Calculated properties

compound	space group	method	result
LiSrMgAu₂	I-4m2, #119	r2SCAN	unit cell volume (10 atoms) 226.6 Å³
CaMnSiO4	Cmcm	r2SCAN+U	unit cell volume 347.5 Å³; number of atoms in the cell 28; volume per atom 12.41 Å³
Cs₂LiAuI₆	I4/mmm, #139	r2SCAN	unit cell volume 861.6 Å³; number of atoms in the cell 20
ruthenium monoboride (RuB)	P6₃/mmc, #194	r2SCAN+rVV10	unit cell volume (Z = 2) 40.10 Å³
tin dioxide (SnO₂)	I-4, #82	HSE06	unit cell volume (24 atoms) 589.0 Å³; volume per atom 24.54 Å³
FeTi₂S₄	Fd-3m, #227	PBEsol	unit cell volume (56 atoms) 959.1 Å³
Cs₂LiGaH₄F₂	C2/m, #12	r2SCAN	unit cell volume (20 atoms) 327.8 Å³
Ba₄CaGe	Cm, #8	r2SCAN	unit cell volume 2377 Å³; number of atoms in the cell 48
FeI2	P-3m1	PBEsol	unit cell volume 88.38 Å³; number of formula units Z 1
Nb₂S₅	Cmmm, #65	PBE	unit cell volume 347.8 Å³; number of atoms in the cell 14
CoAg₆Sn	Pmmn, #59	r2SCAN	unit cell volume 824.2 Å³; number of atoms in the cell 48
GaCr₄S₈	F-43m, #216	r2SCAN	unit cell volume (Z = 4) 964.1 Å³